Calculated properties

With r2SCANh, we obtain for ordered SrSe0.5S0.5 [#123] a computed E_gap of 3.25 eV.